Task: estimate the r²SCAN+rVV10 result for Rb2AgSrCl5 (space group Cmc21).
Answer: volume of the conventional unit cell 1053 Å³ and number of atoms in the cell 36

Q: What does r2SCAN give for In2TiO5 (space group Cmcm)?
A: The volume of the conventional unit cell is 426.9 Å³, the number of atoms in the cell is 32 and the volume per atom is 13.34 Å³.

Q: What does PET-OMat-S (machine-learned potential) give for GaMnTe₂I (space group #10)?
A: The volume of the conventional unit cell (5 atoms) is 157.9 Å³.

Q: What does r2SCAN give for orthorhombic Ca-Zn-Al compound Ca$_3$ZnAl (space group Cmcm, no. 63)?
A: The volume of the conventional unit cell is 573.0 Å³ and the number of formula units Z is 4.

Q: What does r²SCAN-L give for cubic RaCaScSbO$_6$ (space group F$\bar{4}$3m, no. 216)?
A: The volume of the conventional unit cell (Z = 4) is 545.9 Å³.

Task: estimate the PET-MAD-S 1.6 (machine-learned potential) result for orthorhombic Sn$_2$ZnF$_6$ (tin zinc fluoride) (space group Immm, no. 71).
Answer: volume of the conventional unit cell 275.5 Å³, number of atoms in the cell 18 and volume per atom 15.31 Å³

Task: estimate the PBEsol result for trigonal Ti$_6$N (titanium nitride) (space group P$\bar{3}$1m, no. 162).
Answer: volume of the conventional unit cell 104.6 Å³ and number of atoms in the cell 7

Task: estimate the PBEsol result for orthorhombic Nb-Cu compound Nb$_{11}$Cu (space group Immm, no. 71).
Answer: volume of the conventional unit cell 409.3 Å³ and number of atoms in the cell 24

Q: What does rVV10 give for monoclinic NiC$_2$N$_2$SeS (space group Cm, no. 8)?
A: The volume of the conventional unit cell (14 atoms) is 235.4 Å³.

Task: estimate the r2SCAN result for pyrite-type RhTe$_2$.
Answer: volume of the conventional unit cell 274.6 Å³ and number of formula units Z 4

Task: estimate the r²SCAN+rVV10 result for CsMgBr3 (space group P63/mmc).
Answer: volume of the conventional unit cell 318.3 Å³, number of atoms in the cell 10 and volume per atom 31.83 Å³

Q: What does SG4 give for Cu2ZrSe3 (space group C2/m)?
A: The volume of the conventional unit cell (24 atoms) is 486.3 Å³ and the volume per atom is 20.26 Å³.

Q: What does r2SCAN give for trigonal Li$_2$NdTe$_2$ (lithium neodymium telluride) (space group P$\bar{3}$m1, no. 164)?
A: The volume of the conventional unit cell is 267.1 Å³ and the number of formula units Z is 2.

Q: What does PET-OMat-S (machine-learned potential) give for trigonal TaMoCN (space group P3m1, no. 156)?
A: The volume of the conventional unit cell (4 atoms) is 43.29 Å³.

Q: What does PBE+U give for monoclinic MnSbPO$_5$ (space group C2/m, no. 12)?
A: The volume of the conventional unit cell is 404.2 Å³, the number of atoms in the cell is 32 and the volume per atom is 12.63 Å³.

Q: What does HSE06 give for orthorhombic Na$_2$ZnSe$_2$ (sodium zinc selenide) (space group Ibam, no. 72)?
A: The volume of the conventional unit cell (Z = 4) is 479.8 Å³ and the volume per atom is 23.99 Å³.

Q: What does PET-OMat-S (machine-learned potential) give for orthorhombic Ca$_4$Au$_4$Sb$_3$As (space group Imm2, no. 44)?
A: The volume of the conventional unit cell is 604.4 Å³ and the number of atoms in the cell is 24.

Q: What does PBEsol give for TiPtPd2 (space group Cmcm)?
A: The volume of the conventional unit cell (Z = 4) is 233.2 Å³ and the volume per atom is 14.58 Å³.

Task: estimate the r2SCAN result for orthorhombic W-Ir-Rh-Al compound W$_2$IrRh$_3$Al$_2$ (space group Fmm2, no. 42).
Answer: volume of the conventional unit cell 446.2 Å³, number of formula units Z 4 and volume per atom 13.94 Å³

Task: estimate the r2SCAN result for orthorhombic RhF$_7$ (rhodium fluoride) (space group Fmm2, no. 42).
Answer: volume of the conventional unit cell 468.2 Å³, number of formula units Z 4 and volume per atom 14.63 Å³

Q: What does PBE give for orthorhombic CoNiP$_2$ (cobalt nickel phosphide) (space group Pmma, no. 51)?
A: The volume of the conventional unit cell is 98.08 Å³ and the number of formula units Z is 2.

Q: What does optB86b-vdW give for LaMgSb2 (space group Pbcm)?
A: The volume of the conventional unit cell (16 atoms) is 462.4 Å³.

Task: estimate the revPBE result for cubic MoSi$_2$ (molybdenum silicide) (space group Fm$\bar{3}$m, no. 225).
Answer: volume of the conventional unit cell (Z = 4) 203.7 Å³

Q: What does LAK give for tetragonal Mg-Ga-Al compound Mg$_6$GaAl (space group P4/mmm, no. 123)?
A: The volume of the conventional unit cell is 162.7 Å³ and the number of formula units Z is 1.